- CdZnSi$_2$O$_6$ (P3m1): OFR2 unit-cell volume 102.9 Å³, number of formula units Z 1
- In2Si2O7 (C2/m): r2SCAN unit-cell volume 263.7 Å³, number of atoms in the cell 22, volume per atom 11.99 Å³
- Ag$_2$Mg$_2$CO (R3m): PBE volume of the conventional unit cell (hexagonal axes, Z = 3) 266.6 Å³, volume per atom 14.81 Å³
- tetrataenite (NiFe): LDA cell volume V 20.77 Å³, number of atoms in the cell 2
- Ge$_2$Sn$_2$STe$_3$ (P4mm): LAK volume of the conventional unit cell 248.1 Å³, number of formula units Z 1, volume per atom 31.02 Å³
- ScCu$_2$Si$_2$ (I4/mmm): PBE unit cell volume 147.8 Å³, number of atoms in the cell 10, volume per atom 14.78 Å³
- MgCdAl$_4$O$_8$ (F-43m): WC unit cell volume (56 atoms) 565.8 Å³
- MnZnGa2 (P4/mmm): r2SCAN volume of the unit cell 58.80 Å³, number of formula units Z 1, volume per atom 14.70 Å³
- NiCr$_2$ZrO$_6$ (P-1): r²SCAN+U cell volume V (Z = 2) 215.6 Å³, volume per atom 10.78 Å³
- Zn6SiGe2O12 (P1): r2SCAN unit cell volume 545.2 Å³, number of atoms in the cell 42, volume per atom 12.98 Å³
- MgGa$_2$HfO$_6$ (R3): MACE-MPA-0 (machine-learned potential) cell volume (hexagonal axes) 325.3 Å³, number of formula units Z 3
- SrNiIrSn2 (I-4m2): r2SCAN volume of the unit cell 222.4 Å³, number of atoms in the cell 10
- CuAgCdSiS$_2$Te$_2$ (C2): PBEsol conventional cell volume (Z = 2) 386.3 Å³
- MgGeN$_2$ (Cm): r2SCAN volume of the unit cell 188.5 Å³, number of atoms in the cell 16
- Sc$_2$Nb$_4$C$_3$N$_3$ (P-3m1): r2SCAN conventional cell volume (12 atoms) 134.0 Å³
- ZrGa$_2$ (P6/mmm): r2SCAN unit cell volume (Z = 1) 52.99 Å³
- CdCl2-type NiCl$_2$: PET-OMat (a learned potential that was trained on PBE), at its own relaxed structure and not DFT's unit cell volume (hexagonal axes, Z = 3) 196.7 Å³
- HfTiTe4 (P2/c): rVV10 volume of the conventional unit cell 356.2 Å³, number of atoms in the cell 12, volume per atom 29.69 Å³
- LiCu2BiS4 (I-42m): PBEsol unit cell volume (16 atoms) 325.8 Å³
- Ra$_2$CaF$_6$ (P-3): r²SCAN+rVV10 unit cell volume (9 atoms) 153.9 Å³, volume per atom 17.10 Å³
- Sc2BiAlO6 (Cm): MACE-MPA-0 (machine-learned potential) cell volume 241.6 Å³, number of formula units Z 2
- Ga$_2$Al$_5$P$_7$ (R3m): PET-OMat-S (machine-learned potential) volume of the unit cell (hexagonal axes) 877.0 Å³, number of atoms in the cell 42, volume per atom 20.88 Å³
- HfZrTi$_2$O$_8$ (P2): PBEsol unit cell volume (12 atoms) 134.3 Å³, volume per atom 11.19 Å³
- KCaI$_2$Br (P1): PBEsol cell volume V (Z = 2) 407.9 Å³
- FeSnAs (Fmmm): r²SCAN+rVV10 cell volume V (Z = 8) 422.6 Å³
- Cd4Hg2S3Te2Se (Cm): HISS cell volume V 689.5 Å³, number of formula units Z 2, volume per atom 28.73 Å³
- CuCrS2 (R3m): PBE unit cell volume (hexagonal axes, 12 atoms) 198.5 Å³
- α-Cd$_3$As$_2$ (I4$_1$/acd): OFR2 volume of the conventional unit cell (160 atoms) 4040 Å³
- HfTiS$_4$ (Pc): MACE-MPA-0 (machine-learned potential) unit cell volume 223.4 Å³, number of formula units Z 2
- SrPd (Pnma): r2SCAN unit cell volume 217.4 Å³, number of atoms in the cell 8
- TlMgSbBr$_6$ (P-31m): r2SCAN cell volume 641.6 Å³, number of atoms in the cell 18
- Rh$_2$CuAl$_8$ (C2/m): PET-MAD-S 1.6 (machine-learned potential) unit-cell volume 329.2 Å³, number of atoms in the cell 22